Computed values

Task: estimate the r²SCAN+rVV10 result for FrGdS2 (R-3m, rhombohedral).
Answer: gadolinium 5d occupation number per atom 1.7, gadolinium 4f occupation number per atom 7.1, mean energy of the filled gadolinium 4f states measured from the valence band edge -3.74 eV, sulfur 3p occupation number per atom 4.9 and mean energy of the filled sulfur 3p states measured from the valence band edge -1.27 eV